Simulation summary

PBE linear response gives cubic intermetallic TiFeCo2 [Fm-3m, #225] (transition: Curie) a Curie-Weiss temperature by linear response of 1187 K, a magnon bandwidth by linear response of 780 meV and a spin-wave stiffness by linear response of 506 meV Å².
r2SCAN linear response predicts that hexagonal strontium chromium ruthenium oxide (Sr2CrRuO6) [P6_3mc, #186] (transition: Curie) has a Curie-Weiss temperature by linear response of -1158 K and a magnon bandwidth by linear response of 250 meV.
r2SCAN linear response predicts that orthorhombic sodium manganese selenide (Na2MnSe2) [Ibam, #72] (transition: Néel) has a Curie-Weiss temperature by linear response of -975 K, a magnon bandwidth by linear response of 100 meV and a magnon speed by linear response of 45.4 km/s.
PBE linear response predicts that tetragonal strontium iron nickel arsenide (SrFeNiAs2) [I-4m2, #119] (transition: Néel) has a Curie-Weiss temperature by linear response of -140 K.
Measurements on Fe (Im-3m) find a Curie-Weiss temperature of 1101 K (extrapolated from Fe-V alloys to zero V). PBE linear response predicts that bcc iron (transition: Curie) has a Curie-Weiss temperature by linear response of 1001 K and a magnon bandwidth by linear response of 400 meV.
r2SCAN linear response gives tetragonal manganese iron gallium selenide (MnFeGaSe4) [I-4, #82] (transition: Curie) a Curie-Weiss temperature by linear response of -868 K and a magnon bandwidth by linear response of 96 meV.
r2SCAN linear response predicts that monoclinic lithium vanadium oxyfluoride (Li2VO2F) [C2/m, #12] (transition: Néel) has a Curie-Weiss temperature by linear response of -119 K, a magnon bandwidth by linear response of 207 meV and a magnon speed by linear response of 34.2 km/s.
r2SCAN linear response gives scheelite-type KOsO4 (transition: Néel) a Curie-Weiss temperature by linear response of -46 K, a magnon bandwidth by linear response of 27 meV and a magnon speed by linear response of 12.8 km/s.
r2SCAN linear response predicts that monoclinic FePS4 [C2/m, #12] has a Curie-Weiss temperature by linear response of -544 K.